Calculated properties

Compound, Symmetry, Theory, Result, experiment
CuSeCl, Cmce, r2SCAN+rVV10, energy above hull (E_hull) 75 meV per atom; cohesive energy 3.12 eV atom⁻¹; D_calc 4.28 g/cm³, -
K₅HF₄, #12, r2SCAN meta-GGA, energy above hull (E_hull) 3 meV per atom; cohesive energy 3.41 eV atom⁻¹; D_calc 2.34 g/cm³, -
ReRb₂OCl₅, #107, r2SCAN+rVV10, energy above hull (E_hull) 49 meV per atom; cohesive energy 3.81 eV atom⁻¹; D_calc 3.94 g/cm³; E_form (SOC) -1.691 eV atom⁻¹, -
TiCl3, C2/m, r2SCAN+U+rVV10, energy above hull (E_hull) 0.0 meV per atom; D_calc 2.64 g/cm³, TiCl3 (hexagonal): density = 2.64 g/cm³ (298 K)
ThOI, R-3m, r2SCAN+rVV10, energy above hull (E_hull) 3 meV per atom; cohesive energy 6.29 eV atom⁻¹; D_calc 7.89 g/cm³; E_form (SOC) -2.724 eV atom⁻¹, -
manganese zirconium iodide (MnZr₆I₁₂), #148, r2SCAN+rVV10, energy above hull (E_hull) 0.0 meV per atom; cohesive energy 4.00 eV atom⁻¹; D_calc 5.51 g/cm³; E_form (SOC) -0.998 eV atom⁻¹, -
C₇H₈N₄S, #4, r2SCAN+rVV10, energy above hull (E_hull) 191 meV per atom; cohesive energy 4.77 eV atom⁻¹; D_calc 1.52 g/cm³, -
rubidium actinium manganese selenide (RbAcMnSe₃), #11, r2SCAN+rVV10, energy above hull (E_hull) 65 meV per atom; cohesive energy 4.37 eV atom⁻¹; D_calc 4.89 g/cm³; E_form (SOC) -1.667 eV atom⁻¹, -
Ca8AuZn2, Cm, r2SCAN meta-GGA, energy above hull (E_hull) 77 meV per atom; cohesive energy 2.29 eV atom⁻¹; D_calc 2.88 g/cm³; E_form (SOC) -0.203 eV atom⁻¹, -
Li-V-Co-Al compound LiVCoAl, #216, r2SCAN meta-GGA, energy above hull (E_hull) 84 meV per atom; cohesive energy 3.87 eV atom⁻¹; D_calc 5.09 g/cm³, -
Ba₃Ti₃O₁₂B₂, #189, r2SCAN meta-GGA, energy above hull (E_hull) 14 meV per atom; cohesive energy 6.55 eV atom⁻¹; D_calc 4.99 g/cm³, -
AgZrB₂O₆, #15, r2SCAN meta-GGA, energy above hull (E_hull) 94 meV per atom; cohesive energy 6.16 eV atom⁻¹; D_calc 4.75 g/cm³, -
NbSe₂Cl₂, #2, r2SCAN+rVV10, energy above hull (E_hull) 0.0 meV per atom; cohesive energy 4.13 eV atom⁻¹; D_calc 4.49 g/cm³, -
Na2LiPSe4, I-4, r2SCAN+rVV10, energy above hull (E_hull) 21 meV per atom; cohesive energy 3.16 eV atom⁻¹; D_calc 3.42 g/cm³, -
CsNaMnBr4, P21/m, r2SCAN+U+rVV10, energy above hull (E_hull) 74 meV per atom; D_calc 3.74 g/cm³, -
lithium barium fluoride (LiBaF₄), #2, r2SCAN meta-GGA, energy above hull (E_hull) 82 meV per atom; cohesive energy 4.28 eV atom⁻¹; D_calc 4.20 g/cm³, -